First-principles data

Calculations on a Ca atom occupying a Zr lattice site neighboring a La atom occupying a Zr lattice site in monoclinic zirconia [P21/c, No. 14] with hybrid DFT (HSE06) (remark: the host may rearrange around Ca_Zr–La_Zr(0)) yield a metastable transition level above valence band (+1/0) of 0.31 eV and a metastable transition level below conduction band (+1/0) of 4.89 eV.